{"formula": "ZnSc₂S₄ thiospinel", "xc": "DD-r2SCANH with spin-orbit coupling", "energy by which the lowest direct gap exceeds the band gap with the DD-r2SCANH functional [eV]": 0.00}